Simulation summary

Calculations on Tl₄HgI₂Cl₄ [P4/mnc] with r2SCAN+rVV10 yield a magnetic moment per formula unit of 0.00 μB.